DFT results

We ran r²SCAN on cubic PaN (Fm-3m, #225) and found that its volume of the unit cell is 121.0 Å³ and its number of formula units Z is 4.
When ScCu2InO4 (C2/m) is calculated with PET-OMAD-S+D3(BJ) (machine-learned potential), the volume of the unit cell is 205.7 Å³ and the number of atoms in the cell is 16.
When Zr5Co (P4/mmm) is calculated with GGA-PBEsol, the volume of the unit cell is 119.3 Å³ and the number of formula units Z is 1.
When Mg4VO5 (I4/m) is calculated with r²SCAN, the volume of the unit cell is 189.2 Å³, the number of atoms in the cell is 20 and the volume per atom is 9.460 Å³.
When gamma-InSe (R3m, #160) is calculated with r2SCAN+D3(BJ), the volume of the unit cell (hexagonal axes) is 354.7 Å³ and the number of atoms in the cell is 12.
We ran r²SCAN on tetragonal W5Ge3 (I-4m2, #119) and found that its volume of the unit cell (16 atoms) is 271.4 Å³.
We ran GGA-PBEsol on tetragonal HfTiIr2Au2Ga2 (P-4m2, #115) and found that its volume of the unit cell (8 atoms) is 125.5 Å³.
We ran r²SCAN on tetragonal Fe2Ir2Mn2AlGa (P-4m2, #115) and found that its volume of the unit cell is 108.0 Å³, its number of formula units Z is 1 and its volume per atom is 13.50 Å³.
When α-Na2MoO4 is calculated with PBEsol+U, the volume of the unit cell is 747.8 Å³ and the number of atoms in the cell is 56.
When tetragonal Zr2N (P4_2/mnm, #136) is calculated with r²SCAN, the volume of the unit cell (6 atoms) is 96.84 Å³ and the volume per atom is 16.14 Å³.
We ran r²SCAN on rhombohedral AlCrO3 (R-3, #148) and found that its volume of the unit cell (hexagonal axes) is 272.4 Å³, its number of formula units Z is 6 and its volume per atom is 9.080 Å³.
We ran vdW-DF2 on CO2 phase I and found that its volume of the unit cell (Z = 4) is 173.1 Å³.
When monoclinic NaMnCrO4 (P2_1/m, #11) is calculated with r2SCAN+rVV10, the volume of the unit cell is 157.9 Å³ and the number of atoms in the cell is 14.
We ran r²SCAN on cubic Pu3CSb (Pm-3m, #221) and found that its volume of the unit cell (Z = 1) is 119.4 Å³ and its volume per atom is 23.87 Å³.
When monoclinic InNiO2 (C2/m, #12) is calculated with GGA-PBEsol, the volume of the unit cell is 96.44 Å³ and the number of formula units Z is 2.
When monoclinic Co2Cu5 (C2/m, #12) is calculated with GGA-PBEsol, the volume of the unit cell (Z = 2) is 154.6 Å³ and the volume per atom is 11.04 Å³.